First-principles data

Task: estimate the r2SCAN result for NaLiI2 (I-42d).
Answer: net moment 0.00 μB/formula unit

Q: What does r2SCAN give for tetragonal YCuOSe (#129)?
A: The net moment is 0.00 μB/formula unit.

Q: What does HSE06+D3 give for orthorhombic CuSbS2 (#62)?
A: The magnetic moment per formula unit is 0.00 μB.

Task: estimate the r2SCAN+rVV10 result for Ga4SnSb2Te (I-42m).
Answer: total magnetic moment per formula unit 0.00 μB

Task: estimate the HSE06 result for hexagonal RbGdS2 (#194) (remark: another spin order may be lower).
Answer: magnetic moment 7.0 μB per formula unit

Task: estimate the r2SCAN result for Cu2GaFeS4 (C2) (remark: other calculations of this phase find no net moment).
Answer: magnetic moment per formula unit 4.85 μB

Task: estimate the r2SCAN result for orthorhombic Au2TlSb (#26).
Answer: magnetic moment per formula unit 0.00 μB

Task: estimate the r2SCAN+rVV10 result for BaSrNBr (R-3m).
Answer: total magnetic moment 0.00 μB/formula unit

Q: What does PBE give for monoclinic La2CdIrO6 (#14)?
A: The magnetic moment is 1.0 μB/formula unit.

Task: estimate the r2SCAN result for Al3TaN4 (P63mc).
Answer: magnetic moment per formula unit 0.00 μB

Q: What does HSE06 give for monoclinic Cu2SnSeS2 (#9)?
A: The M_tot per f.u. is 0.00 μB.

Task: estimate the PBE result for Ti2VO6 (P42/mnm).
Answer: total spin moment 1.00 μB per formula unit